{"compound": "BaLaMn2O5", "space_group": "P4/mmm", "method": "r2SCAN+U", "cell volume (Z = 1) [Å³]": 124.6, "volume per atom [Å³]": 13.84}